Computed values

Cu4SnO5 in I4/m
functional: DFT-PBEsol
cell volume (20 atoms): 212.4 Å³
volume per atom: 10.62 Å³

BaIrGe3 in Fmm2, no. 42
functional: DFT-PBEsol
cell volume: 415.3 Å³
number of atoms in the cell: 20

La4O4Te3 in Amm2, no. 38
functional: hybrid DFT (HSE06)
cell volume: 513.5 Å³
number of atoms in the cell: 22
volume per atom: 23.34 Å³

HfTiSi4 in Amm2, no. 38
functional: PET-OMAD-S (machine-learned potential)
cell volume: 178.9 Å³
number of formula units Z: 2

ZrTi5O2 in Imm2, no. 44
functional: DFT-PBEsol
remark: doubtful: the cells may differ in a second way, such as a distortion that only some of them made, so their differences needn't come from the stated change
cell volume: 222.7 Å³
number of formula units Z: 2

TiVMn4 in P-3m1, no. 164
functional: SevenNet-0 (machine-learned potential)
cell volume (12 atoms): 145.6 Å³

Cs2KCd3P3 in P4/nmm, no. 129
functional: DFT (r2SCAN)
cell volume: 520.7 Å³
number of atoms in the cell: 18

MnAl4 in I4/m, no. 87
functional: DFT (r2SCAN)
cell volume (10 atoms): 148.3 Å³

ScPdAs in P6_3mc, no. 186
functional: r2SCAN+rVV10
cell volume (6 atoms): 105.1 Å³
volume per atom: 17.52 Å³

NbNiSi3 in Cmmm, no. 65
functional: r2SCAN+rVV10
cell volume: 283.0 Å³
number of atoms in the cell: 20
volume per atom: 14.15 Å³

Ga2NP in P-4m2, no. 115
functional: optB88-vdW
cell volume: 63.58 Å³
number of atoms in the cell: 4
volume per atom: 15.90 Å³

Sr6As3I2Cl in C2/m
functional: DFT (r2SCAN)
cell volume (24 atoms): 834.1 Å³
volume per atom: 34.75 Å³

ZrW2B2 in I4/mmm, no. 139
functional: TM
cell volume: 130.5 Å³
number of atoms in the cell: 10

CdAlInSeTe3 in P1, no. 1
functional: DFT (r2SCAN)
cell volume (7 atoms): 229.3 Å³

WMoSi4 in P4/mmm, no. 123
functional: DFT (r2SCAN)
cell volume: 80.28 Å³
number of formula units Z: 1
volume per atom: 13.38 Å³

Cs12Ag6F19 in P2_1/m, no. 11
functional: DFT (r2SCAN)
cell volume: 1712 Å³
number of atoms in the cell: 74